Simulation summary

Task: estimate the DFT (PBE) result for ordered Hf₀.₅Zr₀.₂₅Ti₀.₂₅O₂ (space group R3m).
Answer: unit-cell volume (hexagonal axes, 36 atoms) 384.1 Å³

Task: estimate the PET-OMat-S (machine-learned potential) result for TaCo2Al (space group P4/mmm).
Answer: conventional cell volume (4 atoms) 51.59 Å³

Q: What does r2SCAN+rVV10 give for La₆AsP₂Se₃ (space group C2/m)?
A: The unit-cell volume is 676.6 Å³ and the number of formula units Z is 2.

Q: What does DFT (r2SCAN) give for Hf₂Zr₄Pb₂SnC₄ (space group P3m1)?
A: The unit cell volume (Z = 1) is 225.2 Å³.